DFT results

Within r²SCAN, As at the Si position in amorphous Si0.3333O0.6667 (mean over sites, Fermi level at the valence band's top, against black As and Si) (remark: the same calculation in HSE06 failed its lab check; a learned potential made the glass) is found to have a defect formation energy (q = +1) of 3.93 eV, a defect formation energy (q = 0) of 6.79 eV and a defect formation energy (q = -1) of 9.83 eV.
Within r²SCAN, the Ag interstitial in amorphous La0.1818Hf0.1818O0.6364 (mean over sites, Fermi level at the valence band's top, against fcc Ag) (remark: the same calculation in HSE06 failed its lab check; a learned potential made the glass) is found to have a defect formation energy (q = +2) of -0.51 eV, a defect formation energy (q = +1) of -0.21 eV, a defect formation energy (q = 0) of 3.12 eV and a defect formation energy (q = -1) of 5.86 eV.
A Schottky defect pair in LiF (rock-salt) was studied in RPA+ on r²SCAN's orbitals, where its defect formation energy (components far apart, each fully charged) equals 2.33 eV.
The Cl interstitial in amorphous Sr0.2Ti0.2O0.6 (mean over sites, Fermi level at the valence band's top, against Cl2 molecules) was studied in HSE06 (remark: this method failed its lab check; a learned potential made the glass), where its defect formation energy (q = +1) equals -1.04 eV, its defect formation energy (q = 0) equals 0.91 eV and its defect formation energy (q = -1) equals 2.09 eV.
Within HSE06, N at the O position in amorphous Sc0.4O0.6 (mean over sites, Fermi level at the valence band's top, against N2 molecules and O2 molecules) (remark: this method failed its lab check; a learned potential made the glass) is found to have a defect formation energy (q = +1) of 3.43 eV, a defect formation energy (q = 0) of 5.69 eV and a defect formation energy (q = -1) of 7.61 eV.